{"compound": "barite-type BaCrO₄", "method": "MS2", "computed minimum direct band gap [eV]": 3.23, "experimental value": "band gap 2.63 eV"}